r2SCAN+rVV10 run on orthorhombic elemental bismuth in #65 finished: C44 = 5.2 GPa, C55 = 9.7 GPa, C66 = 60.0 GPa